Computed values

Calculations on the Zr-Co-Ga compound Zr3Co3Ga (space group Cmcm) with r²SCAN yield a mean Bader charge (Zr) of 1.38 e, a mean Bader charge (Co) of -1.25 e and a mean Bader charge (Ga) of -0.39 e.

Calculations on Sr5Sn2P6 (strontium tin phosphide) (space group Pbam) with r²SCAN+rVV10 yield a mean Bader charge (Sr) of 1.44 e, a mean Bader charge (Sn) of 0.80 e and a mean Bader charge (P) of -1.46 e.

With r²SCAN, we obtain for Bi3O3(PO4) (space group C2/m) a mean Bader charge (Bi) of 2.02 e, a mean Bader charge (P) of 3.85 e and a mean Bader charge (O) of -1.41 e.

Calculations on the Nb-V-Au compound NbVAu (space group P-1) with r²SCAN yield a mean Bader charge (Nb) of 0.38 e, a mean Bader charge (V) of 0.47 e and a mean Bader charge (Au) of -0.85 e.

With r²SCAN, we obtain for the Pd-In-Sn compound Pd4InSn12 (space group Im-3) a mean Bader charge (Pd) of -0.85 e, a mean Bader charge (In) of 0.33 e and a mean Bader charge (Sn) of 0.26 e.